{"formula": "cubic NdTe(100)/cubic BaO(100) stack", "xc": "r2SCAN+rVV10 with HSE06 band edges", "remark": "this method failed a lab check: a barrier's change between two metals on one substrate; 4f levels left out", "n-type Schottky barrier [eV]": -0.102, "p-type Schottky barrier [eV]": 3.33}
{"formula": "LaScO3 on a 4H-SiC substrate", "xc": "dielectric-dependent PBE0", "remark": "a learned potential made the glass", "calculated insulator band gap [eV]": 5.455}
{"formula": "K5Mn2S6", "sg": "C2/c, No. 15", "xc": "r2SCAN+rVV10", "n(K 3p) per atom summed over filled states": 6.0, "potassium 3p band centre (filled states only, valence band top at zero) [eV]": -13.61, "n(Mn 3d) per atom summed over filled states": 5.4, "manganese 3d band centre (filled states only, valence band top at zero) [eV]": -2.91, "n(S 3p) per atom summed over filled states": 5.0, "sulfur 3p band centre (filled states only, valence band top at zero) [eV]": -2.32}
{"formula": "C4Cl3CoO4Ge", "sg": "R3, No. 146", "case": "at a pressure of 2 GPa", "xc": "DD-RSH-CAM", "calculated Eg [eV]": 6.79}
{"formula": "α-hexacelsian (BaAl2Si2O8)", "xc": "GGA-PBEsol", "calculated min. direct gap [eV]": 5.086}
{"formula": "Y3AgO6", "sg": "P-1, No. 2", "case": "(01-1) surface plane, terminated by a half-occupied layer of AgO2, with Y beneath", "xc": "r²SCAN", "energy of filled surface states above the top of the valence band [eV]": 0.28, "empty surface state depth below EC [eV]": 0.19, "azimuthally averaged tensile surface stress [N/m]": 0.7}
{"formula": "Co3RhO6", "sg": "R3, No. 146", "case": "temperature: 300", "xc": "Boltzmann equation in the hybrid HSE06", "Tr(κph)/3 at 300 K at the HSE06 level [W m⁻¹ K⁻¹]": 71.0, "lattice thermal conductivity along the least conductive direction at 300 K (BTE, HSE06) [W m⁻¹ K⁻¹]": 68.42, "κph anisotropy ratio (max/min, 300 K, HSE06-BTE)": 1.11, "avg. phonon linewidth/frequency (300 K, BTE, HSE06) [%]": 0.33, "relative weight of the Wigner coherence term in κ_lat at 300 K (BTE with the HSE06 hybrid functional) [%]": 0.17}
{"formula": "HfO2", "sg": "Pmn21", "xc": "PBEsol+SOC", "electron effective mass [m_0]": 1.15}
{"formula": "cubic Nb(110) on a trigonal MgI2(0001) substrate", "xc": "r2SCAN+rVV10", "minimum interfacial distance [angstrom]": 3.09, "interface dipole barrier [eV]": 1.58}
{"formula": "α-As2Te3", "sg": "C2/m, No. 12", "case": "300 K", "xc": "r2SCAN+rVV10", "median velocity of phonons carrying heat along the best-conducting direction [km/s]": 1.2, "median relaxation time of heat-carrying phonons along the highest-κ direction [ps]": 5.3}
{"formula": "BaSr2Au", "sg": "R-3m, No. 166", "xc": "r²SCAN", "size of the spin moment per barium atom with spin-orbit interaction included [Bohr magnetons]": 0.16}
{"formula": "InSiSe3", "sg": "P-31m, No. 162", "case": "S substitutional on Se (SSe), under the most favorable growth conditions for the defect", "xc": "r2SCAN+rVV10 with HSE06 band edges", "defect formation energy at the valence band maximum (q = 0) [eV]": 0.10}
{"formula": "Ba2TiS4", "sg": "Pnma", "case": "electrons", "xc": "r2SCAN+SOC", "largest ratio of power factor to scattering time at 300 K with a thermopower of at least 100 μV/K in magnitude [×10¹⁰ W/(m K² s)]": 4.2}
{"formula": "rhombohedral ScCuO2", "case": "Nb substitutional on Sc (NbSc), 1 out of 7", "xc": "HSE", "remark": "doubtful", "net spin magnetisation per cell [Bohr magnetons]": 2, "largest atomic spin magnetic moment [Bohr magnetons]": 1.425}
{"formula": "Zr2TiC3", "sg": "P-3m1, No. 164", "xc": "r2SCAN with the coupling to phonons", "Sommerfeld coefficient γ (r2SCAN, SOC-corrected where applicable) [mJ/(mol K²)]": 2.31}
{"formula": "Ca3NiGa3Ge2", "sg": "P-62m, No. 189", "xc": "r²SCAN", "PDOS(EF) of calcium 3d orbitals per eV per atom of Ca": 0.19, "PDOS(EF) of nickel 3d orbitals per eV per atom of Ni": 0.21, "PDOS(EF) of gallium 4s orbitals per eV per atom of Ga": 0.049, "PDOS(EF) of gallium 4p orbitals per eV per atom of Ga": 0.24, "PDOS(EF) of germanium 4s orbitals per eV per atom of Ge": 0.007, "PDOS(EF) of germanium 4p orbitals per eV per atom of Ge": 0.33}
{"formula": "BiMgVO5", "sg": "P21/c, No. 14", "case": "excess electron self-trapped as a small polaron", "xc": "r²SCAN", "energy gain upon self-trapping [eV]": 0.79, "depth of the level below the bottom of the conduction band [eV]": 1.77, "lattice distortion energy [eV]": 0.98, "barrier height for site-to-site hopping [eV]": 0.34}
{"formula": "MnAlSi", "sg": "P4/nmm, No. 129", "xc": "r2SCAN+rVV10 with the gap of HSE06, with independent particles", "k (film, λ = 365 nm)": 1.50, "film refractive index at 365 nm": 4.93}
{"formula": "CsTl4Cl5", "sg": "Immm, No. 71", "xc": "r2SCAN+rVV10", "atomic volume [Å^3/atom]": 33.9}
{"formula": "Y3GaS6", "sg": "Cmc21, No. 36", "case": "(111) surface plane, Y-terminated, with S beneath, from the bulk band edges", "xc": "r²SCAN", "surface electron affinity χ [eV]": 3.43}
{"formula": "AuInSe2", "sg": "P42/m, No. 84", "xc": "r2SCAN+rVV10", "Au–Se nearest-neighbor distance [angstrom]": 2.42, "In–Se nearest-neighbor distance [angstrom]": 2.64}
{"formula": "TiO2-OI", "sg": "Pbca, No. 61", "xc": "r2SCANh", "calculated Eg (direct) [eV]": 3.37, "theoretical density [g/cm³]": 4.65, "formation energy with respect to competing phases [meV atom⁻¹]": 63, "observed": "band gap = 3.0 eV (brookite), density = 4.17 g/cm³ (brookite, given as relative density)"}
{"formula": "V2Ni9Sb", "sg": "P4/mmm, No. 123", "xc": "r²SCAN", "mean net atomic charge of V from Bader analysis [e]": 1.15, "mean net atomic charge of Ni from Bader analysis [e]": -0.28, "mean net atomic charge of Sb from Bader analysis [e]": 0.21}
{"formula": "ordered Sc2Se2.5S0.5", "sg": "C2/m, No. 12", "xc": "r2SCAN+SOC", "remark": "The undoped crystal's own electrons and holes change the coefficient by 10 μV/K or more up to 10²⁰ per cm³ at 300 K, up to 10²⁰ at 600 K and up to 10²¹ at 900 K, and the second set's often at heavier doping and lower temperature too. Those values, of which some even have their sign reversed, hang on the overlap, and on giving electrons and holes the same relaxation time. r2SCAN can close a real gap. HSE06 gives these bands a gap of 0.40 eV", "300 K undoped thermopower along the axis of third-highest σ [μV K⁻¹]": 151, "600 K undoped thermopower along the axis of third-highest σ [μV K⁻¹]": 198, "900 K undoped thermopower along the axis of third-highest σ [μV K⁻¹]": 210}
{"formula": "SmTbS3", "sg": "Pnma, No. 62", "xc": "r2SCAN shifted to the HSE06 gap", "index of refraction for a-polarized light (589 nm)": 2.85, "refractive index at 589 nm for light polarized along b": 2.87, "refractive index at 589 nm for light polarized along c": 2.88}
{"formula": "AgAl5Se8", "sg": "P-42m, No. 111", "case": "conduction electrons", "xc": "r2SCAN+SOC", "peak τ-scaled power factor σS²/τ at 300 K [×10¹⁰ W/(m K² s)]": 7.9, "peak τ-scaled power factor σS²/τ at 600 K [×10¹⁰ W/(m K² s)]": 28, "peak τ-scaled power factor σS²/τ at 900 K [×10¹⁰ W/(m K² s)]": 55}
{"formula": "Nb13Pd3", "sg": "Amm2, No. 38", "xc": "r²SCAN", "atomic volume [Å^3/atom]": 17.4}
{"formula": "K2PuBr4Cl2", "sg": "C2/m, No. 12", "xc": "r2SCAN+rVV10", "distance to the convex hull [meV atom⁻¹]": 13, "cohesive energy per atom [eV per atom]": 3.52, "theoretical density [g/cm³]": 4.09, "formation energy per atom including spin-orbit coupling [eV per atom]": -1.965}
{"formula": "SrNiCu2", "sg": "R3m", "case": "neutral Cu vacancy (site 1 of 2), 32-atom cell", "xc": "r²SCAN", "average DOS within approximately ±0.4 eV of the Fermi level [states/eV per atom]": 0.518}
{"formula": "PtAg3", "sg": "Pm-3m", "xc": "rev-vdW-DF2", "lowest optical phonon frequency at Γ (imaginary shown as negative) [cm-1]": 114.3}
{"formula": "crystalline Au3Ti on amorphous Al2O3", "xc": "r²SCAN", "remark": "a learned potential made the glass; this method failed its lab check", "effective metal work function [eV]": 4.439}
{"formula": "Zn0.8125Cd0.1875S/ZnS0.5Se0.5 on Zn0.6875Mg0.3125S(001)", "xc": "HSE06+SOC", "conduction band discontinuity ΔEc (positive if higher in ZnS0.5Se0.5) [eV]": 0.171, "valence band discontinuity ΔEv (positive if higher in Zn0.8125Cd0.1875S) [eV]": -0.440, "calculated Eg(Zn0.8125Cd0.1875S) [eV]": 3.038, "calculated Eg(ZnS0.5Se0.5) [eV]": 2.769}